Simulation summary

1. ZrScRu₂ (space group #123): GGA-PBEsol theoretical band-gap energy 0.00 eV
2. NbSiC₂ (space group #160): PET-MAD-S 1.6 (machine-learned potential) Voigt–Reuss–Hill shear modulus 96.51 GPa, VRH-averaged elastic modulus E 248.8 GPa, elastic constant C11 347.6 GPa, elastic constant C12 72.81 GPa, elastic constant C13 138.9 GPa, elastic constant C33 386.8 GPa